With r²SCAN, we obtain for SrAg2O3 [Pmmn] an elastic constant (C11) of 188 GPa, an elastic constant (C12) of 57.9 GPa, an elastic constant (C13) of 27.6 GPa, an elastic constant (C22) of 68.7 GPa, an elastic constant (C23) of 39.6 GPa and an elastic constant (C33) of 60.0 GPa.
With r²SCAN, we obtain for Cu8Zn2Al [C2/m] an elastic constant (C11) of 232 GPa, an elastic constant (C12) of 136 GPa, an elastic constant (C13) of 72.3 GPa, an elastic constant (C22) of 173 GPa, an elastic constant (C23) of 136 GPa and an elastic constant (C33) of 235 GPa.
Calculations on brownmillerite Sr2In2O5 [Ima2] with r²SCAN yield an elastic constant (C44) of 44.3 GPa, an elastic constant (C55) of 44.7 GPa and an elastic constant (C66) of 49.0 GPa.
With r²SCAN, we obtain for BaSc2F8 [C2] an elastic constant (C46) of -14.1 GPa.